Computed values

[GW (G₀W₀@PBE)] gallium monophosphide (GaP): calculated band gap = 2.2 eV [expt.: band gap 2.26 eV (zinc blende, indirect)]